Calculated properties

Formula & Symmetry & Method & Result \\
\hline
Cd$_2$ZnSTe$_2$ & Cm & Stillinger-Weber (force field) & unit cell volume 345.3 Å³; number of formula units Z 2 \\
In$_5$Ga$_3$N$_8$ (indium gallium nitride) & Cm & r2SCAN & unit cell volume 445.0 Å³; number of formula units Z 2; volume per atom 13.91 Å³ \\